compound & space group & case & functional & remark & result \\
\hline
Dion–Jacobson layered perovskite Ta3Ba2CsO10 & - & K_{Ba} defect, in the growth that favours it most & r2SCAN with HSE06 band edges & further charges may be stable & defect formation energy of the -1 charge state for EF at the valence band edge 2.35 eV \\
BeNa2SiO4 & I-4 & - & r2SCAN meta-GGA & - & E_f -2.7 eV per atom \\
Ho2(CO3)(OH)4 & P21/c & - & r2SCAN+rVV10 & - & avg. Bader vol. (Ho) 12.6 Å³; avg. Bader vol. (H) 2.4 Å³; avg. Bader vol. (C) 3.3 Å³; avg. Bader vol. (O) 14.4 Å³ \\
NpLiICl4 & C2/m & - & r2SCAN+rVV10 & - & average volume per atom 30 A^3/atom \\
Ru4MnV3 & Pmmm & - & r2SCAN meta-GGA & - & DOS at the Fermi level 0.68 per eV per atom \\
Ga2Au2ScCa & P-3m1 & on the lattice of SrScAu2Ga2 & PET-OMAD-S (machine-learned potential) & - & lowest ω_opt(Γ) (< 0 if imaginary) 58.02 cm-1 \\
ZnTeF6 & R-3 & - & r2SCAN meta-GGA & - & average volume per atom 14 A^3/atom \\
Nb2Zr3Ge3 & P6_3/mcm & - & phonons alone in r2SCAN, at 300 K & - & r2SCAN electron mean free path at 300 K 3.9 nm \\